First-principles data

With r2SCAN+U, we obtain for Cr3 F12 Mg1 Tl2 [#166] a spin polarisation of the current of 100 %.
Calculations on Br5 Ce4 Ir1 [#12] with r2SCAN+U yield a spin polarisation of the current of -96 %.